Calculated properties

crystal, space group, system, theory, remark, result
MgAg(110) [Pm-3m] on top of TiAl(101) [P4/mmm], -, -, r²SCAN+rVV10, -, work of separation 2.29 J m-2; minimum atom–atom distance between film and substrate 2.55 angstrom; contact potential difference Φ(film) − Φ(substrate) -0.22 eV
Cu2CdSnTe2S2, Fmm2, "In_Cd center, under the most favorable growth conditions for the defect", r²SCAN+rVV10 with HSE06 band edges, further charges may be stable, defect formation energy E^f for a mid-gap Fermi level 0.33 eV